First-principles data

r²SCAN predicts that Fe2P-type Pt$_{2}$Ge (No. 189) has a ħω_p (intraband, unscreened) of 4.29 eV, a smallest principal Drude plasma energy ħω_p of 3.80 eV, a lowest plasmon frequency of 15.52 eV, a solar absorptivity of the opaque material of 44 %, a visible transmittance T$_{vis}$ at a film thickness of 10 nm of 16 % and a width of the hyperbolic region of 0.19 eV.
r²SCAN gives Sc$_{6}$Ge$_{2}$SiSe$_{3}$ (No. 12) a ħω_p (intraband, unscreened) of 2.52 eV, a smallest principal Drude plasma energy ħω_p of 2.29 eV, a lowest plasmon frequency of 17.46 eV, a solar absorptivity of the opaque material of 56 %, a visible transmittance T$_{vis}$ at a film thickness of 10 nm of 36 % and a width of the hyperbolic region of 0.00 eV.
r²SCAN gives ScZr$_{2}$NiIr$_{2}$Al$_{3}$ (No. 38) a ħω_p (intraband, unscreened) of 3.99 eV, a smallest principal Drude plasma energy ħω_p of 2.41 eV, a lowest plasmon frequency of 16.46 eV, a solar absorptivity of the opaque material of 42 %, a visible transmittance T$_{vis}$ at a film thickness of 10 nm of 18 % and a width of the hyperbolic region of 0.00 eV.
r²SCAN predicts that LaNi2SnAs (P4/nmm) has a ħω_p (intraband, unscreened) of 3.82 eV, a smallest principal Drude plasma energy ħω_p of 2.67 eV, a lowest plasmon frequency of 14.55 eV, a plasmonic quality factor −ε$_{1}$/ε$_{2}$ at 633 nm of 0.07, a solar absorptivity of the opaque material of 45 % and a visible transmittance T$_{vis}$ at a film thickness of 10 nm of 33 %.
r²SCAN predicts that HfZrGeC (No. 187) has a ħω_p (intraband, unscreened) of 4.49 eV, a smallest principal Drude plasma energy ħω_p of 3.13 eV, a lowest plasmon frequency of 19.18 eV, a solar absorptivity of the opaque material of 45 %, a visible transmittance T$_{vis}$ at a film thickness of 10 nm of 23 % and a width of the hyperbolic region of 0.00 eV.
r²SCAN predicts that Ni3GeS (Pmc21) has a ħω_p (intraband, unscreened) of 2.89 eV, a smallest principal Drude plasma energy ħω_p of 2.07 eV, a lowest plasmon frequency of 19.95 eV, a plasmonic quality factor −ε$_{1}$/ε$_{2}$ at 633 nm of 0.04, a solar absorptivity of the opaque material of 43 % and a visible transmittance T$_{vis}$ at a film thickness of 10 nm of 24 %.
r²SCAN predicts that Sc2MgNi3 (P4/mmm) has a ħω_p (intraband, unscreened) of 5.77 eV, a smallest principal Drude plasma energy ħω_p of 5.52 eV, a lowest plasmon frequency of 13.31 eV, a plasmonic quality factor −ε$_{1}$/ε$_{2}$ at 633 nm of 0.29, a solar absorptivity of the opaque material of 39 % and a visible transmittance T$_{vis}$ at a film thickness of 10 nm of 43 %.
r²SCAN predicts that Pr$_{2}$Rh$_{3}$Ge (No. 166) has a ħω_p (intraband, unscreened) of 4.50 eV, a smallest principal Drude plasma energy ħω_p of 3.93 eV, a lowest plasmon frequency of 12.67 eV, a plasmonic quality factor −ε$_{1}$/ε$_{2}$ at 633 nm of 0.08, a solar absorptivity of the opaque material of 40 % and a visible transmittance T$_{vis}$ at a film thickness of 10 nm of 21 %.
r²SCAN predicts that Y$_{2}$InN (No. 194) has a ħω_p (intraband, unscreened) of 4.01 eV, a smallest principal Drude plasma energy ħω_p of 2.02 eV, a lowest plasmon frequency of 12.35 eV, a solar absorptivity of the opaque material of 49 %, a visible transmittance T$_{vis}$ at a film thickness of 10 nm of 35 % and a width of the hyperbolic region of 0.00 eV.
r²SCAN gives Pd3CuGe2 (Ibam) a ħω_p (intraband, unscreened) of 5.16 eV, a smallest principal Drude plasma energy ħω_p of 4.53 eV, a lowest plasmon frequency of 16.36 eV, a plasmonic quality factor −ε$_{1}$/ε$_{2}$ at 633 nm of 0.37, a solar absorptivity of the opaque material of 38 % and a visible transmittance T$_{vis}$ at a film thickness of 10 nm of 30 %.
r²SCAN predicts that Mg$_{15}$Sb (No. 187) has a ħω_p (intraband, unscreened) of 4.59 eV, a smallest principal Drude plasma energy ħω_p of 4.44 eV, a lowest plasmon frequency of 11.45 eV, a plasmonic quality factor −ε$_{1}$/ε$_{2}$ at 633 nm of 1.9, a solar absorptivity of the opaque material of 15 % and a visible transmittance T$_{vis}$ at a film thickness of 10 nm of 20 %.
r²SCAN predicts that Hf$_{4}$MoZn$_{3}$ (No. 123) has a ħω_p (intraband, unscreened) of 3.52 eV, a smallest principal Drude plasma energy ħω_p of 2.54 eV, a lowest plasmon frequency of 16.39 eV, a solar absorptivity of the opaque material of 45 %, a visible transmittance T$_{vis}$ at a film thickness of 10 nm of 22 % and a width of the hyperbolic region of 0.00 eV.
r²SCAN predicts that Ca$_{2}$Pt$_{3}$ZnAl$_{4}$ (No. 115) has a ħω_p (intraband, unscreened) of 5.06 eV, a smallest principal Drude plasma energy ħω_p of 3.46 eV, a lowest plasmon frequency of 14.11 eV, a plasmonic quality factor −ε$_{1}$/ε$_{2}$ at 633 nm of 1.0, a solar absorptivity of the opaque material of 28 % and a visible transmittance T$_{vis}$ at a film thickness of 10 nm of 32 %.
r²SCAN gives Zr$_{3}$NiN (No. 63) a ħω_p (intraband, unscreened) of 3.30 eV, a smallest principal Drude plasma energy ħω_p of 2.76 eV, a lowest plasmon frequency of 16.58 eV, a plasmonic quality factor −ε$_{1}$/ε$_{2}$ at 633 nm of 0.20, a solar absorptivity of the opaque material of 45 % and a visible transmittance T$_{vis}$ at a film thickness of 10 nm of 30 %.
r²SCAN gives Nb6MnGa (Pm-3) a ħω_p (intraband, unscreened) of 3.18 eV, a lowest plasmon frequency of 19.66 eV, a plasmonic quality factor −ε$_{1}$/ε$_{2}$ at 633 nm of 0.32, a solar absorptivity of the opaque material of 33 %, a visible transmittance T$_{vis}$ at a film thickness of 10 nm of 16 % and an average interband ε₂ between 800 and 2500 nm of 73.
r²SCAN gives LaHfPt$_{2}$Al (No. 119) a ħω_p (intraband, unscreened) of 3.42 eV, a smallest principal Drude plasma energy ħω_p of 1.98 eV, a lowest plasmon frequency of 14.00 eV, a plasmonic quality factor −ε$_{1}$/ε$_{2}$ at 633 nm of 0.34, a solar absorptivity of the opaque material of 44 % and a visible transmittance T$_{vis}$ at a film thickness of 10 nm of 32 %.
r²SCAN predicts that ZrTi$_{2}$AgC (No. 123) has a ħω_p (intraband, unscreened) of 3.09 eV, a smallest principal Drude plasma energy ħω_p of 3.01 eV, a lowest plasmon frequency of 9.29 eV, a solar absorptivity of the opaque material of 50 %, a visible transmittance T$_{vis}$ at a film thickness of 10 nm of 22 % and a width of the hyperbolic region of 0.00 eV.
r²SCAN+rVV10 gives Pt$_{2}$GeBi$_{3}$ (No. 6) a ħω_p (intraband, unscreened) of 4.49 eV, a smallest principal Drude plasma energy ħω_p of 3.55 eV, a lowest plasmon frequency of 16.26 eV, a solar absorptivity of the opaque material of 38 %, a visible transmittance T$_{vis}$ at a film thickness of 10 nm of 15 % and a width of the hyperbolic region of 0.00 eV.
r²SCAN predicts that La$_{8}$Au$_{2}$Al (No. 44) has a ħω_p (intraband, unscreened) of 1.82 eV, a smallest principal Drude plasma energy ħω_p of 1.72 eV, a lowest plasmon frequency of 11.02 eV, a plasmonic quality factor −ε$_{1}$/ε$_{2}$ at 633 nm of 0.53, a solar absorptivity of the opaque material of 34 % and a visible transmittance T$_{vis}$ at a film thickness of 10 nm of 22 %.
r²SCAN predicts that La$_{3}$ScMg$_{2}$ (No. 123) has a ħω_p (intraband, unscreened) of 2.95 eV, a smallest principal Drude plasma energy ħω_p of 2.41 eV, a lowest plasmon frequency of 10.54 eV, a plasmonic quality factor −ε$_{1}$/ε$_{2}$ at 633 nm of 0.29, a solar absorptivity of the opaque material of 39 % and a visible transmittance T$_{vis}$ at a film thickness of 10 nm of 27 %.
r²SCAN predicts that Mg3Pd2PtIn3 (P-62m) has a ħω_p (intraband, unscreened) of 5.10 eV, a smallest principal Drude plasma energy ħω_p of 5.00 eV, a lowest plasmon frequency of 11.36 eV, a plasmonic quality factor −ε$_{1}$/ε$_{2}$ at 633 nm of 0.78, a solar absorptivity of the opaque material of 31 % and a visible transmittance T$_{vis}$ at a film thickness of 10 nm of 28 %.
r²SCAN gives Sc2RhCuIn4 (Amm2) a ħω_p (intraband, unscreened) of 3.54 eV, a smallest principal Drude plasma energy ħω_p of 2.64 eV, a lowest plasmon frequency of 12.70 eV, a plasmonic quality factor −ε$_{1}$/ε$_{2}$ at 633 nm of 0.06, a solar absorptivity of the opaque material of 44 % and a visible transmittance T$_{vis}$ at a film thickness of 10 nm of 28 %.
r²SCAN predicts that ScHfFeRu (No. 216) has a ħω_p (intraband, unscreened) of 4.12 eV, a lowest plasmon frequency of 12.04 eV, a solar absorptivity of the opaque material of 46 %, a visible transmittance T$_{vis}$ at a film thickness of 10 nm of 25 % and an average interband ε₂ between 800 and 2500 nm of 26.
r²SCAN+rVV10 predicts that SrPd$_{3}$Bi$_{3}$ (No. 176) has a ħω_p (intraband, unscreened) of 3.05 eV, a smallest principal Drude plasma energy ħω_p of 2.53 eV, a lowest plasmon frequency of 10.96 eV, a plasmonic quality factor −ε$_{1}$/ε$_{2}$ at 633 nm of 0.15, a solar absorptivity of the opaque material of 43 % and a visible transmittance T$_{vis}$ at a film thickness of 10 nm of 32 %.